First-principles data

Li2Mn3NbO8 (Cc) was studied in PBE+U, where its volume of the conventional unit cell (56 atoms) equals 613.2 Å³.
ordered Zr0.75Ti0.25O2 (I-42m) was studied in GGA-PBEsol, where its volume of the conventional unit cell equals 262.2 Å³, its number of atoms in the cell equals 24 and its volume per atom equals 10.92 Å³.